First-principles data

1. Zr2Ni2Sn (P42/mnm): DFT (r2SCAN) density of states N(E) averaged over approximately E_F ± 0.4 eV 0.510 states/eV per atom
2. Pd2Cd5Au (Cmmm): r2SCAN+SOC density of states N(E) averaged over approximately E_F ± 0.4 eV 0.318 states/eV per atom
3. Al2Co (P4/mmm), Ge on the Al site, substituted fraction x = 1/16: DFT (r2SCAN) density of states N(E) averaged over approximately E_F ± 0.4 eV 0.424 states/eV per atom
4. Al4PtNiIr4Mn2Ti4 (I-42m): hybrid DFT (HSE06) density of states N(E) averaged over approximately E_F ± 0.4 eV 0.180 states/eV per atom
5. Zr4C3O (Cmmm): DFT (LDA) density of states N(E) averaged over approximately E_F ± 0.4 eV 0.267 states/eV per atom
6. D88 Zr5Si3, Ru on the Zr site (8-fold site), x_Ru = 10%: HISS density of states N(E) averaged over approximately E_F ± 0.4 eV 0.361 states/eV per atom
7. PdAgNb4 (Cmmm): N12 density of states N(E) averaged over approximately E_F ± 0.4 eV 0.717 states/eV per atom, mixing energy relative to Nb2Pd and Nb2Ag in the Fmmm structure -0.981 meV per atom
8. MnNb3O6 (P6_322): DFT-PBEsol density of states N(E) averaged over approximately E_F ± 0.4 eV 0.301 states/eV per atom, electron spin polarization in an energy window around E_F 65.87 %, largest local spin magnetic moment μ_spin 4.065 μB
9. Ti5Pt3 (Cmmm), Zn substituting for Pt (next to 4 Pt and 8 Ti), 1 in 12: r2SCAN+rVV10 density of states N(E) averaged over approximately E_F ± 0.4 eV 1.103 states/eV per atom
10. Nb2ZrPb3O9 (Cm): LAK density of states N(E) averaged over approximately E_F ± 0.4 eV 0.314 states/eV per atom
11. hexagonal SnNi3, Lu on the Sn site, substituted fraction x = 1/6: DFT (LDA) density of states N(E) averaged over approximately E_F ± 0.4 eV 0.857 states/eV per atom
12. PtCo3Ge2 (P4mm): DFT-PBEsol density of states N(E) averaged over approximately E_F ± 0.4 eV 1.025 states/eV per atom, electron spin polarization in an energy window around E_F -59.58 %, frequency of the highest optical mode at Γ in the computed cell 341.4 cm⁻¹, largest local spin magnetic moment μ_spin 1.291 μB